TlBS<sub>2</sub> (space group No. 166)
functional: HISS
calculated bandgap energy E<sub>g</sub> from HISS: 2.75 eV
calculated difference between the lowest direct and fundamental band gaps (E<sub>dir</sub> − E<sub>g</sub>) in HISS: 0.15 eV